DFT results

1. Lu in P6_3/mmc, no. 194: r²SCAN basal-plane ρλ 15.34 10⁻¹⁶ Ω m², c-axis resistivity–mean free path product 5.943 10⁻¹⁶ Ω m²
2. Ta2VN3 in P-62m, no. 189: PBEsol basal-plane ρλ 25.70 10⁻¹⁶ Ω m², c-axis resistivity–mean free path product 24.08 10⁻¹⁶ Ω m², Poisson's ratio from the Hill-averaged bulk and shear moduli 0.260, longitudinal sound velocity v_l (polycrystalline) 6.986 km/s, polycrystalline transverse sound velocity 3.978 km/s, elastic Debye temperature θ_D 598.0 K
3. AgCd in Pm-3m, +1.2% uniaxial strain along [111]: LDA basal-plane ρλ 8.756 10⁻¹⁶ Ω m², c-axis resistivity–mean free path product 8.455 10⁻¹⁶ Ω m², strain-induced change in total energy 1.232 meV atom⁻¹, σ (uniaxial, tension positive) 1.875 GPa
4. NiCuSn in I4mm, no. 107, on the lattice of NiCuAl: PBEsol basal-plane ρλ 8.252 10⁻¹⁶ Ω m², c-axis resistivity–mean free path product 12.02 10⁻¹⁶ Ω m²